PdRhScY (F-43m, no. 216) by DFT-r2SCAN -> real permittivity ε′ at 633 nm -5.0, imaginary permittivity ε″ at 633 nm 10